First-principles data

According to vdW-DF-C09, SrCa3O4 (Pm-3m) has a volume of the conventional unit cell of 116.3 Å³ and a number of atoms in the cell of 8. At the r²SCAN+rVV10 level, Cr5Ga (C2/m) shows a volume of the conventional unit cell (12 atoms) of 155.0 Å³ and a volume per atom of 12.92 Å³.